- Na2CeCo3F12 in R-3m, No. 166: r2SCAN+U mean Bader basin volume (Na) 9.4 Å³, mean Bader basin volume (Ce) 16.0 Å³, mean Bader basin volume (Co) 11.0 Å³, mean Bader basin volume (F) 15.3 Å³
- CaPdAl in No. 62: r²SCAN mean Bader basin volume (Ca) 13.8 Å³, mean Bader basin volume (Pd) 32.6 Å³, mean Bader basin volume (Al) 14.5 Å³